First-principles data

- Rb3LiTl2I6 in C2/m: r2SCAN+rVV10 cell volume per atom 42.5 Å³ per atom
- monoclinic Ag3SbSe2S2 in C2, Sb_Ag defect, site 2a at 0 0 0: r2SCAN+rVV10 with HSE06 band edges (remark: further charges may be stable; From another starting structure this defect rearranged the whole cell, so a lower form exists, its energies are upper limits, and its levels may be wrong) zero-phonon line for electron capture in charge state +2 0.63 eV, d_FC (electron capture, initial charge state +2) 0.19 eV, mean phonon energy of the q → q − 1 electron-capture transition with q = +2 14 meV, lower-bound Huang-Rhys factor for capture of an electron by the defect with charge +2 13.2, classical electron capture barrier for charge state +2 0.26 eV, peak photon energy emitted if electron capture by the +2 charge state is radiative 0.44 eV
- rhombohedral NdAlO3(0001) on a tetragonal MgF2(101) substrate: r2SCAN+rVV10 ideal work of separation 1.49 J/m^2, closest atomic contact across the interface 1.89 angstrom, interface dipole (ID) -0.32 eV
- Pm5Sm3N8 in R-3m: DFT-r2SCAN nearest-neighbour Pm–N distance 2.54 angstrom, nearest-neighbour Sm–N distance 2.54 angstrom
- monoclinic La3Pd3Si in C2/m: DFT-r2SCAN electric field gradient (EFG) V_zz at silicon nuclei 1.31 ×10²¹ V/m², asymmetry parameter of the electric field gradient at Si 0.54
- monoclinic TaNb2W3Al2 in C2: DFT-PBEsol formation energy from the elements -0.12 eV per atom
- triclinic LiFe3O4 in P-1: r2SCAN+U shifted to the HSE06 gap refractive index extrapolated to infinite wavelength 2.42, optical dielectric constant 5.85, refractive index n (λ = 589 nm) 2.51, Δn (long-wavelength limit) 0.398, birefringence at a wavelength of 589 nm 1.086, threshold energy for direct absorption of 1 per micrometer 1.40 eV
- orthorhombic SrLa2Se3 in Immm: r2SCAN+rVV10 electric field gradient (EFG) V_zz at strontium nuclei -0.47 ×10²¹ V/m², asymmetry parameter of the electric field gradient at Sr 0.70, magnitude of C_Q(Sr) 3.49 MHz, highest-frequency Sr NQR line 0.558 MHz, electric field gradient (EFG) V_zz at lanthanum nuclei 0.75 ×10²¹ V/m², asymmetry parameter of the electric field gradient at La 0.80
- tetragonal Cu3In3SiSe8 in P-4: r2SCAN+rVV10 energy above the ground-state hull 6 meV atom⁻¹, energy of cohesion 3.64 eV per atom, theoretical density 5.44 g/cm³
- Al2SnTe in I-42d, at 300 K: r2SCAN+rVV10 phononic part of the thermal conductivity 18 W m⁻¹ K⁻¹, κ_lat without phonon-isotope scattering 19 W m⁻¹ K⁻¹, polycrystalline lattice thermal conductivity (100 nm grain size) 6.7 W m⁻¹ K⁻¹, lattice thermal diffusivity 14 mm²/s, constant-volume heat capacity 1.27 MJ/(m³ K), heat-capacity-weighted mean anharmonic linewidth relative to frequency (%) 0.70
- monoclinic Y4Ta2Ga3C3 in C2/c: DFT-r2SCAN Y 4d contribution to N(E_F) in states per eV per Y atom 0.35, Ta 5d contribution to N(E_F) in states per eV per Ta atom 0.41, Ga 4s contribution to N(E_F) in states per eV per Ga atom 0.024, Ga 4p contribution to N(E_F) in states per eV per Ga atom 0.22, C 2p contribution to N(E_F) in states per eV per C atom 0.083
- monoclinic Na2MnCrSe4 in P2/m: DFT-r2SCAN cell volume per atom 21.1 Å³ per atom